Ag2ClF2 [Fddd] by r2SCAN+D3(BJ)-ATM => unit cell volume (40 atoms) 665.4 Å³
TaSi [P-6m2] by GGA-PBEsol => unit cell volume 31.23 Å³, number of formula units Z 1